rhombohedral WSnAg$_2$O$_6$ (R$\bar{3}$) by LAK → unit cell volume (hexagonal axes, 30 atoms) 370.3 Å³
monoclinic BiSbSeTe$_2$ (P2/m) by PBE+D3(BJ) → unit cell volume (Z = 2) 307.7 Å³, volume per atom 30.77 Å³